C$_{4}$H$_{7}$LiO$_{2}$ [P2$_{1}$/c] / r²SCAN+rVV10 / elastic stiffness constant C$_{44}$ 9.7 GPa / elastic stiffness constant C$_{55}$ 8.8 GPa / elastic stiffness constant C$_{66}$ 6.9 GPa / elastic stiffness constant C$_{15}$ 6.4 GPa / elastic stiffness constant C$_{25}$ 0.7 GPa / elastic stiffness constant C$_{35}$ 1.1 GPa
monoclinic rhenium dioxide / r²SCAN / elastic stiffness constant C$_{46}$ -75.1 GPa
YBiCr$_{2}$O$_{8}$ [F222] / r²SCAN+U / elastic stiffness constant C$_{11}$ 306 GPa / elastic stiffness constant C$_{12}$ 86.7 GPa / elastic stiffness constant C$_{13}$ 90.8 GPa / elastic stiffness constant C$_{22}$ 137 GPa / elastic stiffness constant C$_{23}$ 118 GPa / elastic stiffness constant C$_{33}$ 147 GPa
lithium indium molybdate [C2/c] / r²SCAN / elastic stiffness constant C$_{46}$ -5.2 GPa
Y$_{3}$PS$_{6}$ [Cmc2$_{1}$] / r²SCAN / elastic stiffness constant C$_{11}$ 119 GPa / elastic stiffness constant C$_{12}$ 35.0 GPa / elastic stiffness constant C$_{13}$ 27.6 GPa / elastic stiffness constant C$_{22}$ 102 GPa / elastic stiffness constant C$_{23}$ 23.2 GPa / elastic stiffness constant C$_{33}$ 92.5 GPa
C$_{32}$H$_{30}$Ag$_{2}$N$_{4}$O$_{8}$ [P$\bar{1}$] / r²SCAN+rVV10 / elastic stiffness constant C$_{44}$ 7.0 GPa / elastic stiffness constant C$_{55}$ 15.0 GPa / elastic stiffness constant C$_{66}$ 3.2 GPa / elastic stiffness constant C$_{14}$ -1.3 GPa / elastic stiffness constant C$_{15}$ -1.3 GPa / elastic stiffness constant C$_{16}$ -1.3 GPa
Zn2(O2)F4 [C2/m] / r²SCAN+rVV10 / elastic stiffness constant C$_{46}$ -0.5 GPa
Ba$_{2}$GeS$_{3}$F$_{2}$ [Pnma] / r²SCAN / elastic stiffness constant C$_{44}$ 23.2 GPa / elastic stiffness constant C$_{55}$ 23.8 GPa / elastic stiffness constant C$_{66}$ 30.3 GPa
C$_{6}$H$_{8}$CdN$_{10}$S$_{2}$ [P2$_{1}$/c] / r²SCAN+rVV10 / elastic stiffness constant C$_{44}$ 8.7 GPa / elastic stiffness constant C$_{55}$ 6.1 GPa / elastic stiffness constant C$_{66}$ 12.8 GPa / elastic stiffness constant C$_{15}$ 4.3 GPa / elastic stiffness constant C$_{25}$ -1.3 GPa / elastic stiffness constant C$_{35}$ 1.4 GPa
LaMg$_{5}$Pd$_{2}$ [Immm] / r²SCAN / elastic stiffness constant C$_{11}$ 68.9 GPa / elastic stiffness constant C$_{12}$ 45.7 GPa / elastic stiffness constant C$_{13}$ 49.4 GPa / elastic stiffness constant C$_{22}$ 96.0 GPa / elastic stiffness constant C$_{23}$ 36.3 GPa / elastic stiffness constant C$_{33}$ 90.5 GPa
Sr$_{2}$MgZn$_{2}$ [C2/c] / r²SCAN / elastic stiffness constant C$_{46}$ -3.5 GPa
Ca$_{5}$Pd$_{2}$In [I4/mcm] / r²SCAN / elastic stiffness constant C$_{11}$ 54.9 GPa / elastic stiffness constant C$_{12}$ 35.3 GPa / elastic stiffness constant C$_{13}$ 26.0 GPa / elastic stiffness constant C$_{33}$ 55.5 GPa / elastic stiffness constant C$_{44}$ 24.0 GPa / elastic stiffness constant C$_{66}$ 28.6 GPa
Lu2Mo3O12 [C2/c] / r²SCAN / elastic stiffness constant C$_{44}$ 33.5 GPa / elastic stiffness constant C$_{55}$ 38.0 GPa / elastic stiffness constant C$_{66}$ 44.3 GPa / elastic stiffness constant C$_{15}$ 0.9 GPa / elastic stiffness constant C$_{25}$ 2.4 GPa / elastic stiffness constant C$_{35}$ -12.2 GPa
Y$_{4}$GeSbSe$_{2}$ [P2/m] / r²SCAN+rVV10 / elastic stiffness constant C$_{11}$ 131 GPa / elastic stiffness constant C$_{12}$ 37.4 GPa / elastic stiffness constant C$_{13}$ 48.4 GPa / elastic stiffness constant C$_{22}$ 135 GPa / elastic stiffness constant C$_{23}$ 50.8 GPa / elastic stiffness constant C$_{33}$ 122 GPa
Sr$_{4}$Pd$_{3}$Zn [Pmm2] / r²SCAN / elastic stiffness constant C$_{44}$ 20.4 GPa / elastic stiffness constant C$_{55}$ 17.7 GPa / elastic stiffness constant C$_{66}$ 21.7 GPa
ZnTeF$_{6}$ [R$\bar{3}$] / r²SCAN / elastic stiffness constant C$_{15}$ -3.1 GPa